{"formula": "Ga2Al2AsP3", "sg": "P3m1", "xc": "BLYP", "unit cell volume (8 atoms) [Å³]": 179.9}
{"formula": "Hf5Ge3N", "sg": "P63/mcm", "xc": "r2SCAN", "unit cell volume [Å³]": 300.1, "number of formula units Z": 2}
{"formula": "trigonal Na7C18(BH4)3", "sg": "P3m1, No. 156", "xc": "r2SCAN+rVV10", "unit cell volume (Z = 1) [Å³]": 413.6, "volume per atom [Å³]": 10.34}
{"formula": "Zn2HfO4", "sg": "Imma", "xc": "r2SCAN+rVV10", "unit cell volume [Å³]": 325.4, "number of formula units Z": 4}
{"formula": "KAu", "sg": "Cmcm", "xc": "r2SCAN", "unit cell volume (8 atoms) [Å³]": 258.4, "volume per atom [Å³]": 32.29}
{"formula": "LaRhNiSi2", "sg": "P4/nmm", "xc": "r2SCAN", "unit cell volume (10 atoms) [Å³]": 166.9, "volume per atom [Å³]": 16.69}
{"formula": "Ba3SrGe2O6", "sg": "P-3m1", "xc": "PBEsol", "unit cell volume (12 atoms) [Å³]": 218.3}
{"formula": "Ac6UO12", "sg": "R-3", "xc": "r2SCAN", "unit cell volume (hexagonal axes) [Å³]": 1045, "number of atoms in the cell": 57, "volume per atom [Å³]": 18.33}
{"formula": "tetragonal ZnGa2Te4", "sg": "P-42m, No. 111", "xc": "AM05", "unit cell volume (Z = 1) [Å³]": 210.0, "volume per atom [Å³]": 30.00}
{"formula": "cubic Ag3PSe4", "sg": "P-43m, No. 215", "xc": "PET-OMAD-S (machine-learned potential)", "unit cell volume [Å³]": 194.5, "number of formula units Z": 1}
{"formula": "monoclinic Ga4Se3STe2", "sg": "Cm, No. 8", "xc": "r2SCAN", "unit cell volume (20 atoms) [Å³]": 566.1, "volume per atom [Å³]": 28.30}
{"formula": "cubic MgYAuGa", "sg": "F-43m, No. 216", "xc": "TM", "unit cell volume (Z = 4) [Å³]": 319.1}
{"formula": "orthorhombic MgNiRuB2", "sg": "F222, No. 22", "xc": "PBE", "unit cell volume (Z = 8) [Å³]": 504.8, "volume per atom [Å³]": 12.62}
{"formula": "hexagonal Sc2GeN", "sg": "P63/mmc, No. 194", "xc": "PBEsol", "unit cell volume [Å³]": 119.8, "number of formula units Z": 2}
{"formula": "orthorhombic Tl2Cu2SnS4", "sg": "Ibam, No. 72", "xc": "r2SCANh", "unit cell volume [Å³]": 829.1, "number of atoms in the cell": 36}
{"formula": "CdTe", "xc": "PET-OMat-S (machine-learned potential)", "unit cell volume (8 atoms) [Å³]": 291.1}
{"formula": "monoclinic GeSiN2O", "sg": "P21, No. 4", "xc": "r2SCAN", "unit cell volume [Å³]": 128.1, "number of atoms in the cell": 10}
{"formula": "LiInSiO4", "sg": "Pnma", "xc": "r2SCAN", "unit cell volume (28 atoms) [Å³]": 308.8}
{"formula": "PtNi3Si4", "sg": "Pm", "xc": "PBEsol", "unit cell volume (8 atoms) [Å³]": 100.9, "volume per atom [Å³]": 12.61}
{"formula": "MgHgZn2Se4", "sg": "I-42m", "xc": "HSE06", "unit cell volume [Å³]": 406.5, "number of formula units Z": 2, "volume per atom [Å³]": 25.40}
{"formula": "trigonal Ta2WSi3C6", "sg": "P3m1, No. 156", "xc": "optB86b-vdW", "unit cell volume [Å³]": 144.7, "number of formula units Z": 1}
{"formula": "orthorhombic WMoO5", "sg": "Amm2, No. 38", "xc": "r2SCAN", "unit cell volume (14 atoms) [Å³]": 184.5}
{"formula": "hexagonal ZrN", "sg": "P63/mmc, No. 194", "xc": "PBE", "unit cell volume (Z = 2) [Å³]": 49.05, "volume per atom [Å³]": 12.26}
{"formula": "monoclinic BiMgS2Cl", "sg": "C2/m, No. 12", "xc": "r2SCAN", "unit cell volume [Å³]": 461.0, "number of atoms in the cell": 20, "volume per atom [Å³]": 23.05}